[PBEsol+DMFT] orthorhombic Sc3Ru2Co [Cmmm]: largest paramagnetic-state d-shell local moment at long times = 0.175 μB, maximum short-time (τ = 0) d-shell moment = 1.411 μB, QP mass enhancement = 1.163
[PBEsol+DMFT] orthorhombic Sc2CoGa2 [Amm2]: largest paramagnetic-state d-shell local moment at long times = 0.229 μB, maximum short-time (τ = 0) d-shell moment = 1.439 μB, QP mass enhancement = 1.234
[PBEsol+DMFT] Zr2Co [I4/mmm]: largest paramagnetic-state d-shell local moment at long times = 0.679 μB, maximum short-time (τ = 0) d-shell moment = 1.540 μB, QP mass enhancement = 1.729
[PBEsol+DMFT] tetragonal CoNiIn6 [P4/mmm]: largest paramagnetic-state d-shell local moment at long times = 0.421 μB, maximum short-time (τ = 0) d-shell moment = 1.438 μB, QP mass enhancement = 1.369
[PBEsol+DMFT] tetragonal Cu2CdTiS4 [I-42m], -1% strain applied along the [100] axis: largest paramagnetic-state d-shell local moment at long times = 0.029 μB, maximum short-time (τ = 0) d-shell moment = 1.476 μB
[PBEsol+DMFT] Co3NiAl6 [Amm2], on the lattice of Ru3NiAl6: largest paramagnetic-state d-shell local moment at long times = 0.384 μB, maximum short-time (τ = 0) d-shell moment = 1.376 μB, QP mass enhancement = 1.612
[PBEsol+DMFT] cubic MnSi (manganese monosilicide) [Pm-3m]: largest paramagnetic-state d-shell local moment at long times = 0.397 μB, maximum short-time (τ = 0) d-shell moment = 1.853 μB, QP mass enhancement = 1.441
[PBEsol+DMFT] tetragonal Ir3Co4Ni [P4mm]: largest paramagnetic-state d-shell local moment at long times = 0.973 μB, maximum short-time (τ = 0) d-shell moment = 1.671 μB, QP mass enhancement = 1.944
[PBEsol+DMFT] CoPt2Cu4 [Immm]: largest paramagnetic-state d-shell local moment at long times = 1.581 μB, maximum short-time (τ = 0) d-shell moment = 1.835 μB
[PBEsol+DMFT] tetragonal V2Ir3Zn [P4/mmm]: largest paramagnetic-state d-shell local moment at long times = 0.339 μB, maximum short-time (τ = 0) d-shell moment = 1.841 μB, QP mass enhancement = 1.265
[PBEsol+DMFT] rhombohedral CaLa2RhO6 [R-3]: largest paramagnetic-state d-shell local moment at long times = 0.805 μB, maximum short-time (τ = 0) d-shell moment = 1.403 μB
[PBEsol+DMFT] FePdNi [I4mm]: largest paramagnetic-state d-shell local moment at long times = 2.656 μB, maximum short-time (τ = 0) d-shell moment = 2.845 μB
[PBEsol+DMFT] rhombohedral Pd2Ni3 [R-3m]: largest paramagnetic-state d-shell local moment at long times = 0.566 μB, maximum short-time (τ = 0) d-shell moment = 1.067 μB, QP mass enhancement = 2.796
[PBEsol+DMFT] monoclinic Fe3Pt6Mn2Ni [C2/m] (remark: not the ground state): largest paramagnetic-state d-shell local moment at long times = 3.781 μB, maximum short-time (τ = 0) d-shell moment = 3.912 μB
[PBEsol+DMFT] cubic TiMnIrSn [F-43m], (110) face, 8.7-Å-thick slab: largest paramagnetic-state d-shell local moment at long times = 3.636 μB, maximum short-time (τ = 0) d-shell moment = 3.758 μB
[PBEsol+DMFT] Cu2Sb-type manganese aluminum germanide [P4/nmm], (001) in-plane biaxial strain of -1.5%: largest paramagnetic-state d-shell local moment at long times = 1.809 μB, maximum short-time (τ = 0) d-shell moment = 2.485 μB
[PBEsol+DMFT] tetragonal Pd2Ni [I4/mmm], neutral nickel vacancy (V_Ni), 27-atom supercell: largest paramagnetic-state d-shell local moment at long times = 0.756 μB, maximum short-time (τ = 0) d-shell moment = 1.064 μB
[PBEsol+DMFT] ScIrRuB2 [I-4m2]: largest paramagnetic-state d-shell local moment at long times = 0.092 μB, maximum short-time (τ = 0) d-shell moment = 1.486 μB, QP mass enhancement = 1.050
[PBEsol+DMFT] tetragonal Sc2ZrTiCu8 [I4/mmm], in the unit cell of Sc2ZrTiAg8: largest paramagnetic-state d-shell local moment at long times = 0.788 μB, maximum short-time (τ = 0) d-shell moment = 1.787 μB, QP mass enhancement = 1.525
[PBEsol+DMFT] hexagonal NbO (niobium monoxide) [P-6m2]: largest paramagnetic-state d-shell local moment at long times = 0.070 μB, maximum short-time (τ = 0) d-shell moment = 1.550 μB, QP mass enhancement = 1.118
[PBEsol+DMFT] tetragonal SrMnSb2 [P4/nmm], (001) in-plane biaxial strain of -0.75%: largest paramagnetic-state d-shell local moment at long times = 4.681 μB, maximum short-time (τ = 0) d-shell moment = 4.718 μB
[PBEsol+DMFT] orthorhombic Co4CuRhAl2 [Cmmm]: largest paramagnetic-state d-shell local moment at long times = 0.514 μB, maximum short-time (τ = 0) d-shell moment = 1.491 μB, QP mass enhancement = 1.852
[PBEsol+DMFT] CrB-type NbB [Cmcm]: largest paramagnetic-state d-shell local moment at long times = 0.031 μB, maximum short-time (τ = 0) d-shell moment = 1.682 μB, QP mass enhancement = 1.070
[PBEsol+DMFT] hexagonal FeGe [P6/mmm]: largest paramagnetic-state d-shell local moment at long times = 1.189 μB, maximum short-time (τ = 0) d-shell moment = 2.014 μB, QP mass enhancement = 2.911